We ran HSE06 on HgGa4P4Se (R3m) and found that its cell volume per atom is 21.8 Å³ per atom.
We ran LDA on TeSO6 (No. 148) and found that its cell volume per atom is 9.3 Å³ per atom.
We ran r²SCAN with spin–orbit coupling on electrons in thortveitite-type In2Ge2O7 (C2/m) and found that its S (900 K, doping 1e+18 cm⁻³) is -470 μV K⁻¹, its S (900 K, doping 1e+19 cm⁻³) is -275 μV K⁻¹ and its S (900 K, doping 1e+20 cm⁻³) is -109 μV K⁻¹.
When BaEuFe2O5 (No. 123) is calculated with r²SCAN+U, the barium electric field gradient (Vzz) is 4.65 ×10²¹ V/m², the asymmetry parameter of the electric field gradient at Ba is 0.13, the magnitude of e²qQ/h at the Ba site is 26.5 MHz, the highest Ba NQR frequency is 13.3 MHz, the iron electric field gradient (Vzz) is 2.07 ×10²¹ V/m² and the asymmetry parameter of the electric field gradient at Fe is 0.34.